First-principles data

Q: What does PBEsol give for 3C-silicon carbide (+1.6% [110] uniaxial strain)?
A: The density is 3.170 g/cm³, the mean distance to the nearest neighbour is 1.891 Å, the shortest distance from Si to its first shell of neighbours is 1.891 Å, the longest distance from Si to its first shell of neighbours is 1.903 Å and the mean transverse strain is -0.259 %.
As measured, unstrained SiC (3C, F-43m) has a density of 3.21 g/cm³.

Task: estimate the r²SCAN+U result for KCuMnO4 in P21/m, no. 11.
Answer: density 4.01 g/cm³

Q: What does r2SCAN give for YPt2 in P63/mmc, no. 194?
A: The density is 14.16 g/cm³, the energy above competing phases is 96 meV/atom, the cohesive energy is 6.28 eV/atom and the states at Fermi level is 0.45 per eV per atom.

Q: What does r²SCAN+U give for Cs2Mn2V2O9 in R-3m, no. 166?
A: The density is 3.95 g/cm³ and the energy above competing phases is 72 meV/atom.

Task: estimate the r2SCAN result for CaCdPb2 in P4/mmm.
Answer: density 8.52 g/cm³, energy above competing phases 36 meV/atom, cohesive energy 2.56 eV/atom and states at Fermi level 0.37 per eV per atom

Task: estimate the PBE result for CeNbCo7 in R-3m, no. 166.
Answer: density 8.95 g/cm³, energy above competing phases 41 meV/atom, cohesive energy 5.29 eV/atom and states at Fermi level 1.53 per eV per atom

Q: What does r2SCAN give for Pd2CuZn in P4/mmm?
A: The density is 10.51 g/cm³, the energy above competing phases is 9 meV/atom, the cohesive energy is 3.80 eV/atom and the states at Fermi level is 0.17 per eV per atom.

Q: What does PBE give for LiGdO2 in R-3m, no. 166?
A: The density is 6.27 g/cm³, the energy above competing phases is 118 meV/atom and the cohesive energy is 5.63 eV/atom.

Task: estimate the r2SCAN result for NiPd3Zn in Cmmm.
Answer: density 10.65 g/cm³, energy above competing phases 64 meV/atom, cohesive energy 3.91 eV/atom and states at Fermi level 0.60 per eV per atom

Task: estimate the r2SCAN result for Y5PdTe4 in I4/m, no. 87.
Answer: density 6.12 g/cm³, energy above competing phases 25 meV/atom, cohesive energy 4.78 eV/atom and states at Fermi level 0.61 per eV per atom

Q: What does r2SCAN give for NiV3S6 in C2/m, no. 12?
A: The density is 4.01 g/cm³, the energy above competing phases is 41 meV/atom, the cohesive energy is 4.64 eV/atom and the states at Fermi level is 0.35 per eV per atom.

Q: What does r²SCAN+rVV10 give for lead scandium niobate in Cm, no. 8?
A: The density is 7.84 g/cm³, the energy above competing phases is 6 meV/atom and the cohesive energy is 6.00 eV/atom.